{"compound": "Ti₃W", "space_group": "Immm, #71", "method": "PBEsol+DMFT", "γ [mJ/(mol K²)]": 14.280}
{"compound": "C₃NbTa₃W₂", "space_group": "P3m1, #156", "method": "PBEsol+DMFT", "γ [mJ/(mol K²)]": 7.965}
{"compound": "CoRh₄", "space_group": "C2/m, #12", "method": "PBEsol+DMFT", "γ [mJ/(mol K²)]": 34.875}
{"compound": "HfNi2Si2", "space_group": "I4/mmm", "method": "PBEsol+DMFT", "γ [mJ/(mol K²)]": 5.815}